Computed values

CuSc₄C₂Sb (P6̄m2, #187), point defect Ga_Sb, 1-in-4 replacement / DFT-r2SCAN / density of states within about 0.4 eV of the Fermi level 0.466 states/eV per atom